First-principles data

ZnTi2N [Cmcm], (001) facet | DFT-r2SCAN | surface energy per unit area 1.80 J m⁻²
NaCl-type lanthanum monosulphide, (111) facet, outermost layer a half layer of La, subsurface S | r2SCAN+rVV10 | surface energy per unit area 1.59 J m⁻²
two-layer pseudowollastonite (monocalcium silicate), (11-1) facet | r2SCAN+rVV10 | surface energy per unit area 1.08 J m⁻²
ZnAgBa [P-6m2], (0001) facet, outermost layer a half layer of Ba, subsurface AgZn | DFT-r2SCAN | surface energy per unit area 0.70 J m⁻²
monochlorogermane [Cmc21], (203) facet | r2SCAN+rVV10 | surface energy per unit area 0.21 J m⁻²
Pr4CoSn8 [Pmm2], (001) surface | DFT-r2SCAN | surface energy per unit area 0.90 J m⁻²
Co9WTi2 [P-3m1], (0001) facet | DFT-r2SCAN | surface energy per unit area 2.43 J m⁻²
W2Ta2HfB4C3 [P-6m2], (10-15) facet | DFT-PBEsol | surface energy per unit area 3.54 J m⁻²
Gd3Os [Pnma], (100) surface | DFT-r2SCAN | surface energy per unit area 1.07 J m⁻²
VIr3In2 [P4/mmm], (110) surface, 8.2 Å film | DFT (LDA) (remark: doubtful: it includes the strain energy of another functional's geometry) | surface energy per unit area 1.97 J m⁻²
hexagonal Laves phase Be2V, (20-23) facet | DFT-r2SCAN | surface energy per unit area 3.02 J m⁻²
LuO4N [I-4], (110) facet | DFT-r2SCAN | surface energy per unit area 0.26 J m⁻²
TiCrN2 [R-3m], (10-17) facet | r2SCAN+rVV10 | surface energy per unit area 2.24 J m⁻²
Ge2C [I41/amd], (110) surface, 11.0 Å film | HISS (remark: doubtful: it includes the strain energy of another functional's geometry) | surface energy per unit area 1.65 J m⁻²
Ti3Se4 [P63/m], (21-30) facet | DFT-r2SCAN | surface energy per unit area 0.65 J m⁻²
NiRhP [P-62m], (10-10) facet, t_film = 10.2 Å | DFT-HSE06 (remark: doubtful: it includes the strain energy of another functional's geometry) | surface energy per unit area 1.76 J m⁻²
Co5Mo4LiGe5 [I-4], (110) facet, ISPIN = 1 | r2SCAN+rVV10 (remark: may be polar) | surface energy per unit area 2.59 J m⁻²
Ba2Ga6Sn9Sb2 [F-43m], (311) surface | r2SCAN+rVV10 (remark: may be polar) | surface energy per unit area 0.69 J m⁻²
MoYN3 [C2/c], (110) facet | DFT-r2SCAN | surface energy per unit area 1.16 J m⁻²
BiCuTlCl6 [C2], (100) facet, t_film = 13.8 Å | PET-OMat-S (machine-learned potential) | surface energy per unit area 0.14 J m⁻²
Nb4N5 [I4/m], (130) facet | DFT-r2SCAN | surface energy per unit area 1.40 J m⁻²
NiTaRb2Se4 [C2/c], (001) facet | r2SCAN+rVV10 | surface energy per unit area 0.19 J m⁻²
TiPdAu [I4mm], (100) surface, 8.3 Å film | PET-OMAD-S (machine-learned potential) | surface energy per unit area 2.22 J m⁻²
Sn8CrTi3 [C2], (110) facet | DFT-r2SCAN | surface energy per unit area 0.85 J m⁻²
Ag3Zn3In [P63/m], (0001) surface, 9.3 Å film | DFT-PBEsol | surface energy per unit area 0.84 J m⁻²
strontium metatantalate [Pnma], (010) facet, outermost layer a half layer of SrO2, subsurface O | DFT-r2SCAN | surface energy per unit area 1.17 J m⁻²
Sn2V4Nb3 [P-3m1], (11-20) facet, t_film = 9.0 Å | DFT-r2SCAN | surface energy per unit area 2.02 J m⁻²
BaPO3F [P21/c], (110) surface, ending in F over O and O | DFT-r2SCAN | surface energy per unit area 0.37 J m⁻²
tetragonal Na3PS4 [P-421c], (001) surface | DFT-r2SCAN | surface energy per unit area 0.34 J m⁻²
Al3TaZr4 [I4/mcm], (111) facet | DFT-r2SCAN | surface energy per unit area 1.98 J m⁻²
tantalum(IV) selenide [R-3m], (0001) facet | r2SCAN+rVV10 | surface energy per unit area 0.19 J m⁻²
Sn5Te4Se [I4/m], (310) facet | r2SCAN+rVV10 | surface energy per unit area 0.34 J m⁻²